DFT results

## Ba2CdBi2 (Cmc21)
r²SCAN+rVV10 results
shear modulus of elasticity: 16.2 GPa
Young's modulus (Y): 41.1 GPa
Poisson's ratio: 0.27
volumetric mass density: 6.80 g/cc
incompressibility K: 28.4 GPa
elastic anisotropy index Aᵁ: 1.0

## ZrCrGe (Pnma)
DFT (r2SCAN) results
size of the Cr NMR quadrupolar coupling CQ: 1.54 MHz
highest NQR transition frequency for Cr: 0.845 MHz
Vzz at the Ge nucleus: 2.16 ×10²¹ V/m²
ηQ(Ge): 0.58
size of the Ge NMR quadrupolar coupling CQ: 10.2 MHz
highest NQR transition frequency for Ge: 1.66 MHz

## Au2Zn3Sn2 (P63/mmc), neutral oxygen at an interstitial site (O_i), calculated in a cell of 42 atoms
hybrid DFT (HSE06) results
density of states within about 0.4 eV of the Fermi energy: 0.267 states/eV per atom

## NiSi2 on GaN(0001)
DFT (r2SCAN) results
specific interfacial energy: 1.45 J/m2

## HfMnIr2 (Pmmm)
DFT (r2SCAN) results
total DOS at the Fermi energy calculated with SOC: 0.29 per eV per atom
atomization energy per atom with SOC: 6.29 eV atom⁻¹

## Sr2AuO2F (R-3m)
DFT (r2SCAN) results
distance between the nearest gold and oxygen atoms: 2.01 Å
distance between the nearest strontium and oxygen atoms: 2.38 Å
distance between the nearest strontium and fluorine atoms: 2.78 Å

## C10H11AuIN3 (P-1)
r²SCAN+rVV10 results
a-axis hole mass mh,a: 0.29 mₑ
hole effective mass at 17° from the b axis: 18 mₑ

## CuHg2AlS4 (I-4)
DFT (r2SCAN) results
wavenumber of the highest-lying longitudinal polar phonon: 448 cm^-1